Computed values

compound  space group  system  functional  remark  result
wurtzite GaN  P63mc  interstitial N next to interstitial N  HSE06  -  association energy (p-type limit, E_F = E_v, positive means attraction) 1.06 eV; association energy (E_F = E_v + E_g/2, positive means attraction) 1.76 eV; association energy (n-type limit, E_F = E_c, positive means attraction) 0.46 eV; association energy (neutral pair from neutral constituents, positive means attraction) 1.65 eV
diamond-cubic Ge  #227  pair made of a substitutional Al impurity and a substitutional S impurity (Al_Ge–S_Ge)  r2SCAN  -  association energy ((Al_Ge–S_Ge)[1+] from Al_Ge[1-] + S_Ge[2+], positive means attraction) 1.14 eV
monoclinic ZrO2  #14  pair made of Cl at the O position and Hf at the Zr position (Cl_O–Hf_Zr)  HSE06  Cl_O–Hf_Zr(+3) has rearranged away from the named sites; the host may rearrange around Cl_O–Hf_Zr(+3); the host may rearrange around Cl_O(+3)  association energy (Fermi level at the host's own trapped hole's level, positive means attraction) 0.01 eV
β-Ga2O3  -  pair made of Al at the Ga position and a Ga monovacancy (Al_Ga–V_Ga)  r2SCAN  Al_Ga–v_Ga(+1) can rearrange into a lower defect; Al_Ga–v_Ga can rearrange into a lower defect; v_Ga(+1) can rearrange into a lower defect; the host may rearrange around v_Ga(+1); v_Ga can rearrange into a lower defect  association energy ((Al_Ga–V_Ga)[1+] from Al_Ga[0] + V_Ga[1+], positive means attraction) -0.48 eV